| Formula | Space group | Case | Method | Surface ionization energy [eV] |
|---|---|---|---|---|
| Cu₂WO₅ | C2/m | (1 0 0) surface plane, 2 O termination above Cu, from the bulk band edges | DFT-r2SCAN | 6.24 |
| CaLaPS | R3m | (101̄7) surface plane, a half layer of Ca termination above S, from the bulk band edges | r2SCAN+rVV10 | 3.87 |
| FrAlPo₂ | C2/c | (0 0 1) surface plane, film 12.3 angstroms in thickness | DFT-PBEsol | 4.63 |
| LaSeO₃F | P2₁/m | (0 0 1) surface plane, film 20.1 angstroms in thickness | DFT-r2SCAN | 5.49 |
| ordered In₁.₅Ga₀.₅O₃ | R3̄ | (213̄1) surface plane | DFT-r2SCAN | 6.20 |
| orthorhombic ZnTa₂O₆ | - | (1 3 1) surface plane | DFT-r2SCAN | 7.32 |
| BaTa2O6 | Pmma | (001) surface, ending in 2 O over Ta2O2, from the bulk band edges | DFT-r2SCAN | 6.69 |
| SnGe₂Se₂Te | Cmc2₁ | (1 0 0) surface plane, film 8.7 angstroms in thickness | N12-SX | 4.78 |
| LaAgW2O8 | C2/m | (010) surface, ending in La over 2 O and W, from the bulk band edges | DFT-r2SCAN | 4.93 |
| Mg₃VO₄ | Cmmm | (2 4 1) surface plane, Mg₃VO₄ termination above Mg₃VO₄, from the bulk band edges | r2SCAN+U | 3.82 |
| chalcopyrite AgAlSe₂ | I4̄2d | (1 1 0) surface plane | DFT-r2SCAN | 6.08 |
| BaSiO₃ | C2/c | (1 1 0) surface plane, a half layer of Ba termination above O, O, Ba and Si, from the bulk band edges | DFT-r2SCAN | 5.70 |
| CaLaMgTaO₆ | Pc | (0 1 0) surface plane | DFT-r2SCAN | 6.38 |
| InClBr2 | C2 | sheet, 1 layer | DFT-r2SCAN | 7.83 |
| ordered In₀.₁₂₅Ga₀.₈₇₅As | F4̄3m | (1 0 0) surface plane, a half layer of Ga termination above 4 As, from the bulk band edges | DFT-HSE06 | 4.95 |
| Ag₂CdGeSeTe₃ | Cm | (0 1 0) surface plane, film 4.4 angstroms in thickness | DFT-r2SCAN | 5.44 |